Simulation summary

formula	symmetry	theory	unit cell volume (Z = 2) [Å³]
TiTa₂Nb₂N₅	C2/m	PBEsol	206.1